DFT results

PtRh2Ba8 (space group C2/m, #12) was studied in r²SCAN+rVV10, where its DOS at EF equals 0.68 per eV per atom.